DFT results

Cd$_4$CsAs$_3$ (C2/m, monoclinic)
functional: DFT (PBEsol)
cell volume (Z = 2): 438.0 Å³

PtZr$_3$Hf$_3$Sb$_2$ (P-62m, hexagonal)
functional: r2SCAN+rVV10
cell volume: 192.4 Å³
number of formula units Z: 1

Ti3GeTe8 (P2)
functional: r2SCAN meta-GGA
cell volume: 338.2 Å³
number of atoms in the cell: 12

C15 Pt$_2$Y
functional: DFT (PBE)
cell volume: 454.7 Å³
number of formula units Z: 8

Co$_3$MnLa$_2$P$_4$ (P-4m2, tetragonal)
functional: SevenNet-0 (machine-learned potential)
cell volume (Z = 1): 151.4 Å³

Al$_2$CuAgPd$_4$ (R-3m, rhombohedral)
functional: PET-OMat-S (machine-learned potential)
cell volume (hexagonal axes, Z = 3): 353.8 Å³

TlYb$_3$H (Pm-3m, cubic)
functional: r2SCAN meta-GGA
cell volume (5 atoms): 113.6 Å³
volume per atom: 22.72 Å³

SnCuCo (P6$_3$/mmc, hexagonal)
functional: MACE-MPA-0 (machine-learned potential)
cell volume: 86.76 Å³
number of atoms in the cell: 6

Ni$_2$MgGe$_2$O$_8$ (P-3c1, trigonal)
functional: PBE+U
cell volume: 339.8 Å³
number of formula units Z: 2

ScTl$_2$NaCl$_6$ (P2$_1$/c, monoclinic)
functional: r2SCAN+rVV10
cell volume: 526.6 Å³
number of atoms in the cell: 20

MgRh3B (Amm2)
functional: DFT (PBEsol)
cell volume (10 atoms): 130.3 Å³

SnSi3O8 (C2)
functional: N12
cell volume (24 atoms): 403.6 Å³
volume per atom: 16.82 Å³

NbTi$_3$Se$_8$ (R-3m, rhombohedral)
functional: r2SCAN+rVV10
cell volume (hexagonal axes): 815.0 Å³
number of formula units Z: 3
volume per atom: 22.64 Å³

ordered Sr<sub>0.5</sub>Ca<sub>0.5</sub>CO<sub>3</sub> (Pmc2<sub>1</sub>, No. 26)
functional: r2SCAN meta-GGA
cell volume: 246.2 Å³
number of atoms in the cell: 20

Nb$_2$WHfN$_4$ (P-6m2, hexagonal)
functional: DFT (PBE)
cell volume: 87.30 Å³
number of atoms in the cell: 8
volume per atom: 10.91 Å³

CaGa2SiN4 (I-42m)
functional: DFT (PBEsol)
cell volume: 186.4 Å³
number of formula units Z: 2